{"formula": "Mg4Pt2GaSi", "sg": "P-6m2", "xc": "DFT-r2SCAN", "average interband ε₂ between 800 and 2500 nm": 15}
{"formula": "wurtzite-kesterite SnZnAg2S4", "case": "+1.5% equibiaxial strain in (001)", "xc": "DFT-r2SCAN", "computed bandgap energy [eV]": 1.06}
{"formula": "C3H3Br2Cu2N3", "sg": "P63mc", "xc": "r2SCAN+rVV10", "average partial charge on copper by Bader partitioning [e]": 0.65, "average partial charge on carbon by Bader partitioning [e]": 1.16, "average partial charge on nitrogen by Bader partitioning [e]": -1.32, "average partial charge on hydrogen by Bader partitioning [e]": 0.14, "average partial charge on bromine by Bader partitioning [e]": -0.60}
{"formula": "Tl2Pd3Se2", "sg": "#166", "xc": "DFT-r2SCAN", "optical absorption per unit volume of a small spherical particle in water between 400 and 700 nm [μm²/μm³]": 17, "optical absorption per unit volume of a small spherical particle in water between 700 and 1350 nm [μm²/μm³]": 8.1}
{"formula": "tuite (Ca3P2O8)", "case": "magnesium on the calcium site, Wyckoff position 3a (0, 0, 0)", "xc": "r2SCAN with HSE06 band edges", "ZPL (h⁺ capture at q = -4) [eV]": 6.29, "dFC (hole capture, initial charge state -4) [eV]": 1.45, "average vibrational quantum for hole capture by a center of charge -4 [meV]": 62, "HR factor S, lower limit (h⁺ capture, charge state -4)": 23.5, "classical NMP hole-capture barrier (initial charge state -4) [eV]": 4.03, "emission peak energy for radiative hole capture in charge state -4 [eV]": 4.83}
{"formula": "Ti6CoZn5", "sg": "Immm", "xc": "DFT-r2SCAN", "net magnetization [μB/atom]": 0.00}
{"formula": "Fe2SrP2", "sg": "#139", "xc": "DFT-r2SCAN", "formation energy from the elements [eV atom⁻¹]": -0.79}
{"formula": "GaInTe2", "sg": "#23", "xc": "DFT-r2SCAN", "unit-cell parameter a [Å]": 6.990, "unit-cell edge length b [Å]": 8.372, "c [Å]": 8.483, "mass per unit volume [g/cm^3]": 5.884, "average nearest-neighbor distance ⟨dNN⟩ [Å]": 2.885, "minimum first-shell coordination distance d_min of Ga [Å]": 2.659}